First-principles data

| Formula | Symmetry | Case | Functional | Result |
|---|---|---|---|---|
| ytterbium tetraboride | P4/mbm | - | r²SCAN | elastic constant (C11) 426 GPa; elastic constant (C12) 73.7 GPa; elastic constant (C13) 15.1 GPa; elastic constant (C33) 417 GPa; elastic constant (C44) 99.3 GPa; elastic constant (C66) 127 GPa |
| Y₄Te₃Se₄ | C2/m | free holes | r2SCAN + SOC | highest power factor over relaxation time (300 K) 16 ×10¹⁰ W/(m K² s); highest power factor over relaxation time (600 K) 23 ×10¹⁰ W/(m K² s); highest power factor over relaxation time (900 K) 24 ×10¹⁰ W/(m K² s) |